Simulation summary

Compound & Space group & Theory & Remark & Result \\
\hline
elemental phosphorus & R-3m, rhombohedral & r2SCAN+D3(BJ) & - & unit cell volume (hexagonal axes) 215.5 Å³; number of atoms in the cell 12 \\
Ba2BeN2 & I4/mmm & r2SCAN meta-GGA & - & unit cell volume (Z = 2) 204.5 Å³; volume per atom 20.45 Å³ \\
Zr4Rh2N & Fd-3m & r2SCAN meta-GGA & - & conventional cell volume (Z = 16) 1903 Å³ \\
Cu3Sn & Pmmn & DFT-LDA & - & unit-cell volume 107.8 Å³; number of formula units Z 2 \\
CaY2Pt2Au & I4mm & DFT-LDA & - & unit cell volume 496.0 Å³; number of formula units Z 4; volume per atom 20.66 Å³ \\
Ge5SSeTe3 & R3m & r2SCAN meta-GGA & doubtful: two programs disagree under PBEsol & conventional cell volume (hexagonal axes) 1009 Å³; number of atoms in the cell 30 \\
Na2Si2H & C2/c, monoclinic & r2SCAN meta-GGA & - & unit cell volume (Z = 8) 759.6 Å³; volume per atom 18.99 Å³ \\
SnGe2Si7 & R3m & PET-MAD-S 1.6 (machine-learned potential) & - & conventional cell volume (hexagonal axes, 30 atoms) 659.1 Å³ \\
NaTl-type LiZn & - & DFT (PBEsol) & - & unit cell volume (16 atoms) 223.6 Å³ \\
WCr2P3 & P-6m2, hexagonal & r2SCAN meta-GGA & - & conventional cell volume (Z = 1) 77.63 Å³ \\
rock-salt gallium monotelluride & - & WC & - & unit cell volume 201.4 Å³; number of atoms in the cell 8 \\
ZrVGa & P4/nmm, tetragonal & PET-OMAD-S (machine-learned potential) & - & unit cell volume 100.6 Å³; number of atoms in the cell 6 \\
CoAlCu & I4mm, tetragonal & r2SCAN meta-GGA & - & cell volume V (6 atoms) 69.37 Å³ \\
CdSnO2 & P2_1/m, monoclinic & DFT-LDA & - & volume of the conventional unit cell (8 atoms) 131.3 Å³ \\
BeSnBi2 & I-42d & r2SCAN+rVV10 & - & unit cell volume (Z = 4) 486.7 Å³ \\
Sc2MgRh5Si2 & P4/mbm, tetragonal & r2SCAN meta-GGA & - & cell volume 305.4 Å³; number of formula units Z 2; volume per atom 15.27 Å³ \\